Computed values

formula, symmetry, functional, remark, result
K4SiGeSb4, I222, HSE06, -, unit cell volume 740.5 Å³; number of formula units Z 2; volume per atom 37.03 Å³
Ba2SrRuO6, R-3, r2SCAN, not the ground state, unit cell volume (hexagonal axes) 466.4 Å³; number of atoms in the cell 30
Cs5MnO4, P-1, r2SCAN, -, unit cell volume (20 atoms) 574.6 Å³
CsEuI3, P4/mbm, r2SCAN+rVV10, -, unit cell volume 481.3 Å³; number of formula units Z 2
Sr6AsP3, Cm, PET-OMAD-S (machine-learned potential), -, unit cell volume 601.8 Å³; number of formula units Z 2
hexagonal LaBr3, -, rVV10, -, unit cell volume (8 atoms) 253.9 Å³
L10 NiFe, P4/mmm, HSE06, doubtful: it relaxed to a cell whose proportions differ from the given one's by over 8%, unit cell volume 23.80 Å³; number of atoms in the cell 2
PrOs2B2, Fddd, r2SCAN, -, unit cell volume (Z = 8) 608.0 Å³
Ga2AsBi, P3m1, PBE, -, unit cell volume (4 atoms) 114.0 Å³
MgAl2SiN4, I-42m, r2SCAN, -, unit cell volume (Z = 2) 167.8 Å³
rock-salt ZrN, -, BLYP, -, unit cell volume 100.7 Å³; number of atoms in the cell 8
Mo2Mn4InAl, R-3m, r2SCAN, -, unit cell volume (hexagonal axes) 367.9 Å³; number of formula units Z 3; volume per atom 15.33 Å³